Simulation summary

rev-vdW-DF2 predicts that W$_{3}$VCN (space group Imm2) ((010) biaxial strain, ε = -3%) has a density of electronic states g(E) within roughly 0.2 eV on either side of the Fermi level of 0.394 states/eV per atom. r2SCAN predicts that a slab cut parallel to the (110) plane of ScPt (approx. thickness 14 Å, Ni instead of the outermost Pt) has a density of electronic states g(E) within roughly 0.2 eV on either side of the Fermi level of 0.596 states/eV per atom. r²SCAN+rVV10 gives Cu2VS4 (space group P-42m) (+2.4% biaxial strain in the (001) plane, other dimensions held) a density of electronic states g(E) within roughly 0.2 eV on either side of the Fermi level of 0.788 states/eV per atom. HSE06 gives La7In (space group Fm-3m) a density of electronic states g(E) within roughly 0.2 eV on either side of the Fermi level of 1.123 states/eV per atom, a VRH shear modulus G of 12.58 GPa, a Young's modulus (Voigt–Reuss–Hill average) of 32.83 GPa, a C$_{11}$ of 35.17 GPa, a C$_{12}$ of 24.42 GPa and a C$_{44}$ of 21.97 GPa. PBEsol gives NiAu$_{3}$In (space group I4mm) (pressurized to 20 GPa) a density of electronic states g(E) within roughly 0.2 eV on either side of the Fermi level of 0.442 states/eV per atom. AM05 gives In2PbFeCl6 (space group R-3) (-2.4% uniaxial strain along [11-20]) a density of electronic states g(E) within roughly 0.2 eV on either side of the Fermi level of 0.754 states/eV per atom, a spin polarization ratio near the Fermi energy of -100 % and a largest on-site spin moment of 3.458 μB. HSE06 predicts that Ca2IrCuC (space group P4/mmm) has a density of electronic states g(E) within roughly 0.2 eV on either side of the Fermi level of 0.321 states/eV per atom, a VRH shear modulus G of 43.51 GPa, a Young's modulus (Voigt–Reuss–Hill average) of 110.3 GPa, a C$_{11}$ of 129.2 GPa, a C$_{12}$ of 16.58 GPa and a C$_{13}$ of 20.66 GPa. LDA predicts that BaPbAs (space group P2$_{1}$/m) (using the BaSbAs cell parameters) (remark: doubtful) has a density of electronic states g(E) within roughly 0.2 eV on either side of the Fermi level of 0.657 states/eV per atom. mBEEF predicts that MnFe$_{3}$P$_{4}$ (space group Pmm2) has a density of electronic states g(E) within roughly 0.2 eV on either side of the Fermi level of 0.664 states/eV per atom. r2SCAN predicts that Cd$_{4}$S$_{3}$Te (space group Cmmm) has a density of electronic states g(E) within roughly 0.2 eV on either side of the Fermi level of 0.093 states/eV per atom. LDA predicts that LiSnP (space group R-3m) has a density of electronic states g(E) within roughly 0.2 eV on either side of the Fermi level of 0.103 states/eV per atom. HSE06 predicts that ZrAg2In4 (space group P4/mmm) has a density of electronic states g(E) within roughly 0.2 eV on either side of the Fermi level of 0.281 states/eV per atom. PBEsol+SOC gives the (110) surface of Fe3Co2Pd (space group P4/mmm) (3.8 Å film) a density of electronic states g(E) within roughly 0.2 eV on either side of the Fermi level of 0.822 states/eV per atom, a largest on-site spin moment of 2.962 μB and a largest absolute orbital contribution to an atom's magnetic moment of 0.082 μB. PBEsol gives Mo4RhPt (space group F-43m) (on the lattice of Cr4RhPt) a density of electronic states g(E) within roughly 0.2 eV on either side of the Fermi level of 0.641 states/eV per atom. PBEsol gives Ca$_{2}$Co$_{2}$BSi (space group Immm) a density of electronic states g(E) within roughly 0.2 eV on either side of the Fermi level of 0.502 states/eV per atom. r2SCAN predicts that the (110) face of Hf$_{2}$Ti$_{3}$CN$_{4}$ (space group I4mm) (4.4-Å-thick slab) (remark: doubtful) has a density of electronic states g(E) within roughly 0.2 eV on either side of the Fermi level of 0.420 states/eV per atom.